Calculated properties

## Lu2TaNbO8 (P-1), 2 + 2 superlattice
DFT-HSE06 results
hole effective mass (harmonic mean over directions): 1.687 m0

## Ba₂Si₃O₈ (P2₁, No. 4)
DFT-PBEsol results
remark: doubtful
hole effective mass (harmonic mean over directions): 4.703 m0

## Ac₄SiGeI₄ (P2/m, No. 10), (001) in-plane biaxial strain of +1.2%
rev-vdW-DF2 results
remark: doubtful
hole effective mass (harmonic mean over directions): 0.460 m0

## Ba2PbCaSe3S (P1)
DFT-r2SCAN results
hole effective mass (harmonic mean over directions): 0.622 m0

## MgZrIrIn (F-43m)
DFT-r2SCAN results
hole effective mass (harmonic mean over directions): 0.543 m0
G_Hill: 54.35 GPa
E_Hill: 144.4 GPa
stiffness matrix element C11: 170.4 GPa
stiffness matrix element C12: 124.8 GPa

## KRbGa₂Te₄ (I422, No. 97)
DFT (LDA) results
hole effective mass (harmonic mean over directions): 0.566 m0
largest normal-mode wavenumber at the simulation cell's Brillouin-zone center: 231.9 1/cm
energy of mixing ΔE_mix (reference states: RbGaTe₂ and KGaTe₂, both in space group I4/mcm): 2.811 meV/atom
G_Hill: 14.69 GPa
E_Hill: 36.70 GPa
Poisson's ratio νH in the Hill approximation: 0.249

## KAu₃S₂ (P3̄m1, No. 164)
DFT-r2SCAN results
hole effective mass (harmonic mean over directions): 0.450 m0

## InGaAl₃P₅ (R3m, No. 160)
DFT-r2SCAN results
hole effective mass (harmonic mean over directions): 0.361 m0

## YScIn₂N₄ (C2/m, No. 12)
r2SCAN+rVV10 results
remark: doubtful
hole effective mass (harmonic mean over directions): 0.432 m0

## ZnGa₂S₂Te₂ (C2, No. 5)
DFT (LDA) results
hole effective mass (harmonic mean over directions): 0.215 m0
G_Hill: 25.99 GPa
E_Hill: 65.75 GPa
Poisson's ratio νH in the Hill approximation: 0.265
aggregate compressional wave velocity VP: 4.004 km/s

## Ga₂Al₄P₅As (Cm, No. 8), (001) in-plane biaxial strain of +3%
DFT-PBEsol results
hole effective mass (harmonic mean over directions): 0.272 m0
strain energy per atom: 16.54 meV/atom
half-trace of the in-plane stress tensor (compression negative): 4.171 GPa

## ZrHf2S3Se3 (P3m1)
EV93 results
hole effective mass (harmonic mean over directions): 0.345 m0

## Cs₂BaH₄ (I4/mmm, No. 139)
DFT-r2SCAN results
hole effective mass (harmonic mean over directions): 1.272 m0

## Cs2ZnCl4 (I4/mmm)
HLE16 results
remark: doubtful
hole effective mass (harmonic mean over directions): 2.349 m0

## Cs₂YScSe₄ (P3̄m1, No. 164)
DFT-PBEsol results
hole effective mass (harmonic mean over directions): 0.507 m0
G_Hill: 23.59 GPa
E_Hill: 59.17 GPa
stiffness matrix element C11: 67.01 GPa
stiffness matrix element C12: 24.87 GPa

## CaMgRb₂I₆ (Pm, No. 6)
rVV10 results
remark: doubtful
hole effective mass (harmonic mean over directions): 1.199 m0

## MgGa₄O₇ (C2/c, No. 15)
WC results
hole effective mass (harmonic mean over directions): 1.368 m0

## CdGaAsSe (R3m, No. 160)
DFT-r2SCAN results
hole effective mass (harmonic mean over directions): 0.108 m0

## Be₂Zn₅S₇ (R3m, No. 160), (0001) in-plane biaxial strain of +3%
DFT-r2SCAN results
hole effective mass (harmonic mean over directions): 0.581 m0
strain energy per atom: 16.26 meV/atom
half-trace of the in-plane stress tensor (compression negative): 4.586 GPa

## BaAg₂SiSe₄ (I4̄2m, No. 121)
DFT-r2SCAN results
hole effective mass (harmonic mean over directions): 0.434 m0

## Cd3ZnS4 (P-43m)
SCAN results
hole effective mass (harmonic mean over directions): 0.368 m0

## ordered GeS₀.₆Te₀.₄ (C2/m, No. 12)
DFT-r2SCAN results
remark: doubtful: the gap is so narrow that the bands may be inverted
hole effective mass (harmonic mean over directions): 0.044 m0

## Na₂Mg₂PSb (P4mm, No. 99)
AM05 results
hole effective mass (harmonic mean over directions): 0.468 m0

## ScBiO₂I₂ (P4mm, No. 99)
r2SCAN+D3(BJ) results
remark: doubtful
hole effective mass (harmonic mean over directions): 0.588 m0